DFT results

Task: estimate the r²SCAN + SOC result for negative charge carriers (e⁻) in hexagonal ordered Sr0.5Ca0.5As in No. 189 (remark: The undoped crystal's own electrons and holes change the coefficient by 10 μV/K or more up to 10¹⁸ per cm³ at 300 K, up to 10¹⁹ at 600 K and up to 10²⁰ at 900 K, and the second set's often at heavier doping and lower temperature too. Those values hang on the gap, and on giving electrons and holes the same relaxation time. r2SCAN usually makes a gap too narrow. HSE06 gives these bands a gap of 0.57 eV).
Answer: maximum PF/τ at room temperature 45 ×10¹⁰ W/(m K² s), maximum PF/τ at 600 K 73 ×10¹⁰ W/(m K² s) and maximum PF/τ at 900 K 98 ×10¹⁰ W/(m K² s)

Task: estimate the r2SCAN result for tetragonal CaTaIr2Al in No. 119.
Answer: Tc (μ* = 0.10) 1.5 K and Tc (μ* = 0.16) 0.45 K

Q: What does r²SCAN+rVV10 give for amorphous Sn0.39Al0.31Ga0.3O1.695 (remark: a learned potential made the glass)?
A: The specific heat capacity in the harmonic approximation at 500 K is 0.570 kJ/(kg K) and the specific heat capacity in the harmonic approximation at 600 K is 0.593 kJ/(kg K).

Task: estimate the r²SCAN+rVV10 result for the YCu5(10-10)/AlN(11-20) interface.
Answer: smallest cross-interface atomic separation 2.03 Å and dipole potential step across the interface -0.445 eV

Task: estimate the PET-OMat-S (machine-learned potential) result for tetragonal Mn3ReGa4Si4 in No. 107.
Answer: atomic volume 12.9 Å3/atom

Q: What does r²SCAN with HSE06 band edges give for F_i in orthorhombic zirconium(IV) oxide in No. 29?
A: The (2+/1+) CTL above the VBM is 0.90 eV, the (1+/1-) CTL above the VBM is 1.62 eV and the (1+/1-) CTL below the CBM is 3.87 eV.

Task: estimate the r2SCAN result for tetragonal LiCuIn2Se4 in No. 82.
Answer: net spin moment 0.00 μB per atom

Q: What does r2SCAN give for chalcopyrite MgSnP2?
A: The calculated min. direct gap is 1.76 eV.

Task: estimate the HSE06 result for a (110) film of CaLaPdAu (about 10 Å thick, with Ni for the outermost Au).
Answer: electronic density of states near the Fermi level (within about 0.2 eV) 0.599 states/eV per atom

Q: What does r²SCAN+U give for tetragonal BiCrTiO6 in No. 102?
A: The maximum sphere-projected spin moment is 2.39 μ_B, the average spin splitting within 1 eV below the valence band maximum is 0.034 eV, the average spin splitting within 1 eV above the conduction band minimum is 0.043 eV and the energy by which the best altermagnetic configuration is favored over the best non-altermagnetic one is 0.0 meV per magnetic atom.

Task: estimate the r²SCAN+rVV10 result for monoclinic Ag3ThI2Br6 in No. 12.
Answer: abs(CQ) for I 786 MHz and highest NQR transition frequency for I 224 MHz

Task: estimate the PBEsol result for Y3In in P63/mmc.
Answer: bulk modulus K 53 GPa